LDA predicts that Ge$_{2}$SiC (P$\bar{4}$m2, tetragonal) (biaxial ε$_{∥}$ = -3%, (001) plane) has a mean density of states in a window of roughly ±0.2 eV centred on E$_{F}$ of 0.087 states/eV per atom.

GGA-PBEsol predicts that neutral silicon on the nickel site (SiNi) (site 3 of 3) in Ni$_{3}$CoSi$_{4}$ (Pm, monoclinic) (32-atom host supercell, chemical potentials taken from the elemental phases) has a ΔE$_{f}$ of 2.36 eV.

r²SCAN gives PtRe$_{3}$ (P6$_{3}$/mmc, hexagonal) a ρ of 21.30 g/cm^3, a cohesive energy per atom of 7.34 eV per atom and a DOS at the Fermi level of 0.27 per eV per atom.

GGA-PBEsol gives NbRu2Al (Fm-3m) (at 9 GPa) a calculated VBM–CBM gap of 0.00 eV.